Simulation summary

Task: estimate the r2SCAN+rVV10 result for Zn2MnAs2 in I-42m.
Answer: unit-cell volume (40 atoms) 802.0 Å³ and volume per atom 20.05 Å³